With GGA-PBEsol, we obtain for skutterudite IrSb3 (remark: without LO-TO splitting) a highest phonon wavenumber at q = 0 (without LO–TO splitting) of 214 cm^-1.
With r²SCAN, we obtain for I1 O6 Pb1 Y1 (space group P-31c) (remark: has imaginary modes; without LO-TO splitting) a highest phonon wavenumber at q = 0 (without LO–TO splitting) of 686 cm^-1.
With GGA-PBEsol, we obtain for As1 Hf1 La1 (space group P4/nmm) (remark: without LO-TO splitting) a highest phonon wavenumber at q = 0 (without LO–TO splitting) of 189 cm^-1.
Calculations on Al1 Hf1 Ni1 (space group P-62m) with r²SCAN (remark: has imaginary modes; without LO-TO splitting) yield a highest phonon wavenumber at q = 0 (without LO–TO splitting) of 339 cm^-1.